{"compound": "Co8TiW3", "space_group": "No. 115", "method": "DFT-HSE06", "remark": "another spin order may be lower", "magnetic moment per formula unit [μB]": 19.01}
{"compound": "GeNiSr", "space_group": "No. 64", "method": "DFT-r2SCAN", "magnetic moment per formula unit [μB]": 0.00}
{"compound": "CoMnNi2", "space_group": "No. 123", "method": "WC", "magnetic moment per formula unit [μB]": 4.27}
{"compound": "MnRh2SbZn", "space_group": "No. 156", "method": "DFT-r2SCAN", "remark": "the magnetic order is undecided", "magnetic moment per formula unit [μB]": 3.97}